Simulation summary

formula  space group  case  theory  magnetic moment [Bohr magnetons per atom]
TiCrNiAl  No. 216  under uniaxial strain of -2.4% in the [001] direction  LDA  0.60